Simulation summary

monoclinic Ga<sub>4</sub>NP<sub>2</sub>As (Cm) (+1.2% isotropic strain within the (001) plane) was studied in GFN1-xTB (tight binding) (remark: without LO-TO splitting), where its top zone-centre optical mode equals 375 cm-1. Within DFT (PBEsol), tetragonal BePb<sub>3</sub>S<sub>4</sub> (I-42m) (remark: without LO-TO splitting) is found to have a top zone-centre optical mode of 430 cm-1.